Calculated properties

compound & space group & case & functional & result \\
\hline
TlAlF4 & I4/mcm & holes & r2SCAN with spin–orbit coupling & largest ratio of power factor to scattering time at 300 K 20 ×10¹⁰ W/(m K² s); largest ratio of power factor to scattering time at 600 K 39 ×10¹⁰ W/(m K² s); largest ratio of power factor to scattering time at 900 K 50 ×10¹⁰ W/(m K² s) \\
TaAgBr6 & C2/m, No. 12 & - & r2SCAN+rVV10 & hole DOS mass mdh 2.0 m0; valence band effective density of states Nv at 300 K 7e+19 per cm³; E(VB) − E(VB−1) 0.81 eV \\
Au6ScSi2 & P4/mmm, No. 123 & - & DFT (r2SCAN) & density of electronic states at εF 0.31 per eV per atom \\
SrIr2In5 & Immm & - & DFT (r2SCAN) & volume-normalized absorption cross section of a small nanosphere in water (400–700 nm) 21 μm²/μm³; volume-normalized absorption cross section of a small nanosphere in water (700–1350 nm) 6.1 μm²/μm³ \\